DFT (r2SCAN) predicts that the (111) face of auricupride (Cu3Au) (remark: on (111), O next to Cu, H to Au and Cu) has an energy barrier for H2O dissociation from the molecularly adsorbed state (r²SCAN) of 1.16 eV, a dissociative adsorption barrier of gas-phase H2O (r2SCAN) of 0.85 eV and a transition-state (TS) energy for H2O splitting at the r2SCAN level of 0.851 eV.
DFT (r2SCAN) gives the (111) face of Li2InBi (Fm-3m) (remark: on (111), O next to Li, H to Bi) an energy barrier for H2O dissociation from the molecularly adsorbed state (r²SCAN) of 0.66 eV, a r2SCAN final-state (FS) energy of H2O split into neighbouring adsorbates of -0.45 eV and a transition-state (TS) energy for H2O splitting at the r2SCAN level of -0.063 eV.